LiFe6Ge4(02-21) surface (R-3m) was studied in r²SCAN, where its E_surf equals 1.36 J/m2. Within MS-B86bl, NbZr5N5 (C2/m) (remark: doubtful: it includes the strain energy of another functional's geometry) is found to have a ΔEf of -1.40 eV/atom. Within r²SCAN, Mn2WSi (Fm-3m) is found to have an average partial charge on manganese by Bader partitioning of -0.08 e, an average partial charge on tungsten by Bader partitioning of 0.38 e and an average partial charge on silicon by Bader partitioning of -0.21 e. Within HSE06, the P_Si defect in SiSeS (P21/c) is found to have a donor level (1+/0) above Ev of 2.08 eV, a donor level (1+/0) below Ec of 1.62 eV, an acceptor level (0/1-) above Ev of 2.09 eV and an acceptor level (0/1-) below Ec of 1.60 eV. PbFeO(BO3) (Pnma) was studied in PBE, Reuss's bound, as under hydrostatic pressure, where its K0 equals 28 GPa. WC-type RuB was studied in PBEsol, where its ρ_calc equals 9.37 g/cc, its energy relative to the most stable decomposition products equals -54 meV per atom and its DOS at EF equals 0.26 per eV per atom. Within r²SCAN, Ca3Mg2Cu7 (R-3m) is found to have a Fermi-level DOS projected onto Ca 3d orbitals (per eV per Ca atom) of 0.64 and a Fermi-level DOS projected onto Cu 3d orbitals (per eV per Cu atom) of 0.10. Ni3CoSe6 (R3) was studied in r²SCAN, where its magnetic moment at the Co site equals 0.52 μB. Within derived from the RPA on the spins' coupling (on r2SCAN+U's orbitals), HgCr2O4 (Fd-3m) (remark: too small to rank the orders) is found to have a RPA stabilisation of the most favourable antiparallel state with respect to the ferromagnet of -3.7 meV per magnetic atom. Ce3Ru4Al12 (P63/mmc) was studied in r²SCAN, where its bare conduction-electron plasma energy Ep equals 1.31 eV, its lowest of the three principal unscreened plasma energies equals 0.71 eV, its energy of the lowest-lying plasmon equals 16.22 eV, its opaque-surface solar absorptance α_sol equals 47 %, its visible light transmittance of a 10 nm film equals 24 % and its spectral width of the hyperbolic regime equals 0.00 eV. O vacancy in Ge(SeO3)2 (Pa-3) was studied in DD-RSH-CAM, where its double acceptor level (1-/2-) above Ev equals 5.96 eV and its double acceptor level (1-/2-) below Ec equals 0.99 eV. Within r²SCAN, Mg5RhPd6 (Immm) is found to have an ε′(633 nm) of -11 and an imaginary part of the dielectric constant at a wavelength of 633 nm of 20.